orthorhombic Sc$_{2}$RhPt$_{5}$ (Pbam) / DFT (r2SCAN) / average imaginary part of the interband relative permittivity (800–2500 nm) 28
tetragonal FeCoGa$_{2}$ (I4/mmm) / DFT (r2SCAN) / average imaginary part of the interband relative permittivity (800–2500 nm) 29